PBEsol+U run on CaRuO₃ (calcium ruthenium oxide) [#182] (remark: without LO-TO splitting) finished: top optical phonon = 662 cm⁻¹
r²SCAN+rVV10 run on KPrSe₄Si [#4] (remark: without LO-TO splitting) finished: top optical phonon = 455 cm⁻¹
MACE-MPA-0 (machine-learned potential) run on Al₄AsBN₄ [#160] (remark: without LO-TO splitting) finished: top optical phonon = 800 cm⁻¹
EAM (force field) run on γ-CuTi-type AgTi, uniaxial strain ∥ [110]: +2.4% (remark: without LO-TO splitting) finished: top optical phonon = 258 cm⁻¹
GGA-PBEsol run on intermetallic ZrNb₂Pd₃Zn₆ [#44] (remark: without LO-TO splitting) finished: top optical phonon = 234 cm⁻¹
r²SCAN+rVV10 run on Bi2Ge2Se5 [P-3m1] (remark: has imaginary modes; without LO-TO splitting) finished: top optical phonon = 189 cm⁻¹
LDA run on Ca3SeTe2 [P-3m1] (remark: without LO-TO splitting) finished: top optical phonon = 247 cm⁻¹
r²SCAN run on BNaO₄V [#82] (remark: without LO-TO splitting) finished: top optical phonon = 961 cm⁻¹
GGA-PBEsol run on Fe4Pd5 [I4/mmm] (remark: without LO-TO splitting) finished: top optical phonon = 240 cm⁻¹
r²SCAN run on MgCdSe2 [I-42d] (remark: without LO-TO splitting) finished: top optical phonon = 291 cm⁻¹
HSE run on Nb₂AlC (niobium aluminum carbide) [#166], (0001) plane strained biaxially by -1.5% (remark: without LO-TO splitting) finished: top optical phonon = 693 cm⁻¹
r²SCAN run on CdBr₂ (cadmium bromide), isolated sheet, uniaxially strained in-plane by +2%, normal to a shortest lattice vector, remaining dimensions unchanged (remark: without LO-TO splitting) finished: top optical phonon = 177 cm⁻¹
GAM run on LaPb2 [I41/amd] (remark: without LO-TO splitting) finished: top optical phonon = 114 cm⁻¹
GGA-PBEsol run on intermetallic CoNi₂Cd₃ [#123] (remark: without LO-TO splitting) finished: top optical phonon = 218 cm⁻¹
PBEsol+D3(BJ) run on Au₂ZnSnS₄ (gold zinc tin sulfide) [#121] (remark: without LO-TO splitting) finished: top optical phonon = 345 cm⁻¹
GGA-PBEsol run on HRbS [#36], 3 GPa (remark: without LO-TO splitting) finished: top optical phonon = 2146 cm⁻¹
rev-vdW-DF2 run on WTaTiC₃ (tungsten tantalum titanium carbide) [#174] (remark: without LO-TO splitting) finished: top optical phonon = 669 cm⁻¹
HSE run on NiCuTe (nickel copper telluride) [#216] (remark: without LO-TO splitting) finished: top optical phonon = 217 cm⁻¹
r²SCAN run on matlockite-type BrFPb (remark: without LO-TO splitting) finished: top optical phonon = 272 cm⁻¹
vdW-DF3-opt2 run on Au₃Ge (gold germanide) [#221] (remark: without LO-TO splitting) finished: top optical phonon = 123 cm⁻¹
r²SCAN run on CsLiCrO4 [P21/c] (remark: without LO-TO splitting) finished: top optical phonon = 985 cm⁻¹
PET-OMat-S (machine-learned potential) run on intermetallic Pt₇Ni₂ [#162], 2.5 GPa (remark: without LO-TO splitting) finished: top optical phonon = 208 cm⁻¹
r²SCAN run on intermetallic MgZn₈ [#139] (remark: without LO-TO splitting) finished: top optical phonon = 258 cm⁻¹
MACE-MPA-0 (machine-learned potential) run on KBe₄Sb₃ (potassium beryllium antimonide) [#123] (remark: without LO-TO splitting) finished: top optical phonon = 414 cm⁻¹
rVV10 run on C₁₄H₁₀N₂ [#14], 1 GPa (remark: doubtful: the cell may not be fully relaxed; without LO-TO splitting) finished: top optical phonon = 3454 cm⁻¹
rVV10 run on ReNCl4 [I4], at 6 GPa (remark: without LO-TO splitting) finished: top optical phonon = 971 cm⁻¹
GGA-PBEsol run on Ti5Mn4Fe [P4/mmm] (remark: without LO-TO splitting) finished: top optical phonon = 350 cm⁻¹
GGA-PBEsol run on MgTi2Zn [P4mm] (remark: without LO-TO splitting) finished: top optical phonon = 270 cm⁻¹
GGA-PBEsol run on ordered Mg₀.₄Cd₀.₆S₀.₆Te₀.₄ [#160] (remark: without LO-TO splitting) finished: top optical phonon = 362 cm⁻¹
r²SCAN+D3(BJ) run on ordered PtS₁.₂₅Se₀.₇₅ [#6] (remark: without LO-TO splitting) finished: top optical phonon = 344 cm⁻¹
HSE06+D3 run on HISTi [#160] (remark: without LO-TO splitting) finished: top optical phonon = 1016 cm⁻¹
GGA-PBEsol run on NbMnGa [I4mm] (remark: without LO-TO splitting) finished: top optical phonon = 275 cm⁻¹